DFT results

compound & symmetry & theory & result \\
\hline
cubic La$_{2}$Sn$_{2}$O$_{7}$ & Fd$\bar{3}$m, no. 227 & r²SCAN & cell volume V (88 atoms) 1235 Å³ \\
tetragonal MgSi$_{4}$ & I4/m, no. 87 & BLYP & volume of the conventional unit cell (Z = 2) 178.6 Å³; volume per atom 17.86 Å³ \\